crystal; space group; method; reflectance (450 nm) [%]; reflectance (550 nm) [%]; reflectance (633 nm) [%]; reflectance (650 nm) [%]
trigonal Ti8Ga4C3N; P-3m1, trigonal; r²SCAN; 47; 53; 52; 51
orthorhombic LaAgAu; Immm, orthorhombic; r²SCAN; 50; 55; 65; 68
LaRh2Cu2B; Cmm2; r²SCAN; 50; 55; 55; 55
orthorhombic Ag5Au2Zn; Pbam, orthorhombic; r²SCAN; 77; 80; 92; 93
tetragonal ScPd14In; P4/mmm, tetragonal; r²SCAN; 58; 60; 65; 66
monoclinic Sr2PtSn; P21/m, monoclinic; r²SCAN; 34; 39; 48; 49
tetragonal SrPd2In2; P4/nmm, tetragonal; r²SCAN; 49; 71; 73; 74
orthorhombic Ta5Ru6Sb; Immm, orthorhombic; r²SCAN; 55; 56; 54; 54
monoclinic In4BiTe2; C2/m, monoclinic; r²SCAN+rVV10; 52; 46; 48; 47
tetragonal La2RhPd3Sb4; P-4m2, tetragonal; r²SCAN; 42; 48; 50; 49
monoclinic Sr2Ag6InGa; C2/m, monoclinic; r²SCAN; 67; 70; 69; 70
monoclinic Mg8Pt2Au; C2/m, monoclinic; r²SCAN; 71; 74; 74; 74
tetragonal V2MnCoIr2Al2; P-4m2, tetragonal; r²SCAN; 53; 48; 47; 48
Ti4Te5S; C2/m; r²SCAN; 40; 43; 45; 46
rhombohedral SrNiRh2Ga4; R-3m, rhombohedral; r²SCAN; 44; 49; 62; 63
MgV3Ru4; P4/mmm; r²SCAN; 64; 66; 64; 63